Simulation summary

## RbTl2NpBr6 (P2_1/c)
r2SCAN+U results
net magnetic moment μ: 0.40 μB per atom

## Ac2CuFeO6 (I4/m)
r2SCAN+U results
net magnetic moment μ: 0.30 μB per atom

## millerite (NiS)
r2SCAN results
net magnetic moment μ: 0.00 μB per atom

## NaB3H8 (Pmn2_1)
r2SCAN+rVV10 results
net magnetic moment μ: 0.00 μB per atom

## Ru2In3 (I4/mmm)
r2SCAN+rVV10 results
net magnetic moment μ: 0.00 μB per atom

## Rb2Sn2Te3 (P2_1/c)
r2SCAN+rVV10 results
net magnetic moment μ: 0.00 μB per atom

## C15 NbCo2 (Fd-3m)
rVV10 results
net magnetic moment μ: 0.00 μB per atom

## Y4NpS5 (I4/mmm)
r2SCAN results
net magnetic moment μ: 0.00 μB per atom

## InCrO3 (R3c)
r2SCAN+rVV10 results
remark: the magnetic order is undecided
net magnetic moment μ: 0.60 μB per atom

## CsNiBr3 (P6_3/mmc)
LDA results
net magnetic moment μ: 0.40 μB per atom

## CrCu3 (Pm-3m)
rMS-RPBEl results
remark: not the ground state
net magnetic moment μ: 1.09 μB per atom

## hcp Co (P63/mmc)
PBEsol results
net magnetic moment μ: 1.57 μB per atom
experiment: saturation moment per atom = 1.715 μB (hexagonal, near 0 K)

## PbAl9P9Te2S36 (P1)
r2SCAN+rVV10 results
net magnetic moment μ: 0.00 μB per atom

## Nb3Fe2Ni (I4/mmm)
HSE06 results
net magnetic moment μ: 0.58 μB per atom

## Cs3LiAg2TeS2 (P21/m)
HSE06+D3 results
net magnetic moment μ: 0.00 μB per atom

## Tl2Se3 (P61)
r2SCAN results
net magnetic moment μ: 0.00 μB per atom

## FeCoNi3 (Cmcm)
SOGGA results
net magnetic moment μ: 1.26 μB per atom

## Ta2Mo3N2 (I4/mmm)
r2SCAN results
net magnetic moment μ: 0.00 μB per atom

## Co2Pt8ZnCd (I4/mmm), at 15 GPa
HSE06 results
net magnetic moment μ: 0.45 μB per atom

## Rb2KHoF6 (I4/m)
CAM-B3LYP results
net magnetic moment μ: 0.40 μB per atom

## YNi4Au3O12 (Im-3)
r2SCAN+U results
net magnetic moment μ: 0.20 μB per atom

## KBiTi2O6 (Pmm2)
r2SCAN results
net magnetic moment μ: 0.00 μB per atom

## ZrVSnS6 (P3m1)
r2SCAN+rVV10 results
net magnetic moment μ: 0.11 μB per atom

## Rb3Mn2Cl2F5 (I4/mmm)
r2SCAN+U results
net magnetic moment μ: 0.00 μB per atom